DFT results

[PET-OMat-S+D3(BJ) (machine-learned potential)] ordered Hf0.5Zr0.5O2 (P-4m2): volume of the conventional unit cell (6 atoms) = 66.99 Å³
[hybrid DFT (HSE06)] Mg4CuTl (I422): unit-cell volume (Z = 2) = 256.7 Å³